First-principles data

crystal; symmetry; theory; crystallographic density D_x [g/cm³]; E_hull (compound itself excluded from the hull) [meV atom⁻¹]; cohesion energy [eV per atom]; DOS(E_F) [per eV per atom]
B11 TiAg; P4/nmm; r2SCAN; 7.55; -22; 3.83; 0.33
MgZrIr2Sb2; P-4m2, no. 115; r2SCAN; 9.85; 41; 5.19; 0.48